Computed values

Within DFT-LDA, trigonal YInNAs in P3m1, trigonal is found to have a volume of 21.8 Å³/atom.